Calculated properties

orthorhombic S₄Y₃ [No. 65] was studied in DFT (r2SCAN), where its mean atomic volume equals 24.0 Å^3/atom.